Calculated properties

- MgZn2Te3 [Imm2]: HSE06 energy relative to the Cc ordering 0.178 meV/atom